Crystal; Space group; Theory; Remark; r2SCAN activation energy for dissociation of adsorbed H2O [eV]; Transition-state energy ETS for dissociative adsorption of H2O (r²SCAN) [eV]
(10-10)-oriented hexagonal CuHf5Pb3 surface; P6_3/mcm; r2SCAN; on (10−10), O next to Hf, H to Hf and Pb; 0.48; -0.412
(110)-oriented cubic MoW7 surface; Im-3m; r2SCAN; on the W3Mo side of (110), next to Mo and W; 0.40; -0.22